First-principles data

6H-SiC(0001) covered by AuZn was studied in r2SCAN with HSE06 band edges (remark: this method failed its lab check), where its electron barrier equals 1.21 eV and its hole barrier equals 1.70 eV.

A gallium-on-silver antisite defect (GaAg) in AgGaGeS4 (silver gallium germanium sulfide) [I-4] was studied in r2SCAN with HSE06 band edges (remark: further charges may be stable), where its zero phonon line (hole capture at charge +1) equals 1.70 eV, its relaxation energy (hole capture at charge +1) equals 0.75 eV, its mean phonon energy (hole capture at charge +1) equals 29 meV, its lower bound on the Huang Rhys factor (hole capture at charge +1) equals 25.9, its classical barrier to nonradiative capture (hole capture at charge +1) equals 0.30 eV and its emission peak if radiative (hole capture at charge +1) equals 0.95 eV.